DFT results

AgRh4Te8 (F-43m)
functional: r²SCAN+rVV10
bare conduction-electron plasma energy Ep: 2.52 eV
lowest plasmon excitation energy: 17.74 eV
solar-weighted absorptance of an optically thick sample: 53 %
light transmittance τv of a 10 nm layer: 30 %
average interband ε₂ between 800 and 2500 nm: 22

Y5Ni2Al (I4/mcm)
functional: r²SCAN
magnitude of the Al quadrupole coupling constant: 3.44 MHz
highest pure quadrupole resonance frequency of aluminum: 1.03 MHz

tetragonal MnThPN (P4/nmm)
functional: r²SCAN
E(VB) − E(VB−1) in the spin channel of the valence-band maximum: 0.00 eV

InAlSnF6 (Cm), electrons
functional: HSE06 + spin-orbit coupling
Seebeck coefficient at 900 K and a carrier concentration of 1e+18 cm⁻³: -716 μV/K
Seebeck coefficient at 900 K and a carrier concentration of 1e+19 cm⁻³: -518 μV/K
Seebeck coefficient at 900 K and a carrier concentration of 1e+20 cm⁻³: -325 μV/K
Seebeck coefficient at 900 K and a carrier concentration of 1e+21 cm⁻³: -157 μV/K

tetragonal AuLi5O2Te (P4/mmm)
functional: HSE06
calculated minimum direct band gap: 1.919 eV

AgGaSnTe4 (I-4), holes
functional: HSE06 + spin-orbit coupling
peak τ-scaled power factor σS²/τ at 300 K under the constraint abs(S) ≥ 100 μV K⁻¹: 2.4 ×10¹⁰ W/(m K² s)
peak τ-scaled power factor σS²/τ at 600 K under the constraint abs(S) ≥ 100 μV K⁻¹: 19 ×10¹⁰ W/(m K² s)

monoclinic Ru2HgTlO8 (C2/m)
functional: r²SCAN
electron mass in a direction 9° away from the perpendicular to the b–c plane: 1.7 m₀
effective electron mass in the b direction: 2.0 m₀
effective mass of electrons at an angle of 9° to the crystallographic c axis: 25 m₀

hexagonal CuNi6V (P-6m2)
functional: r²SCAN
magnitude of the Cu quadrupole coupling constant: 3.76 MHz
highest pure quadrupole resonance frequency of copper: 1.89 MHz

rhombohedral ZrBaO3 (R-3c)
functional: r²SCAN
energy above the convex hull: 0.0 meV per atom
crystal binding energy relative to isolated atoms: 6.85 eV atom⁻¹
theoretical density: 6.18 g/cc
expt.: ZrBaO3 (perovskite type, Pm-3m): density = 6.232 g/cm³ (X-ray cell volume)

trigonal Hf3S3Se2Te (P3m1), +2.25% (0001) biaxial strain, out-of-plane dimension fixed
functional: rVV10
wavenumber of the lowest-lying optical phonon at the Brillouin zone centre (negative if imaginary): 16.19 1/cm

Sc2Se3 (R-3c)
functional: PBEsol
volume: 23 Å3/atom

tetragonal SnAg2La2 (P4/mbm)
functional: r²SCAN
mean net atomic charge of La from Bader analysis: 1.37 e
mean net atomic charge of Ag from Bader analysis: -0.92 e
mean net atomic charge of Sn from Bader analysis: -0.91 e